DFT results

RbZnSeH (R-3m) by DFT (r2SCAN) → volume of the unit cell (hexagonal axes) 556.6 Å³, number of atoms in the cell 24, volume per atom 23.19 Å³
cubic Mg3FeO4 (Pm-3m) by hybrid DFT (HSE06) → volume of the unit cell 76.16 Å³, number of formula units Z 1
monoclinic LiZnBO3 (Cc) by DFT (r2SCAN) → volume of the unit cell 229.0 Å³, number of atoms in the cell 24
tetragonal HfNb3 (P4/mmm) by OFR2 → volume of the unit cell (Z = 1) 73.92 Å³